At the r²SCAN+U, harmonic level, Ag2CuFeO4 (P2/m) shows a most imaginary phonon (negative, or 0 if there is none) by r2SCAN+U of 0 cm⁻¹, a top of the phonon spectrum by r2SCAN+U of 643 cm⁻¹, a mean phonon frequency by r2SCAN+U of 308 cm⁻¹, a ratio of the lowest phonon gap's upper edge to its lower (1 if there is no gap) by r2SCAN+U of 1, a zero-point energy by r2SCAN+U of 57.4 meV per atom and a vibrational entropy at 298 K by r2SCAN+U of 181.6 J/(mol K).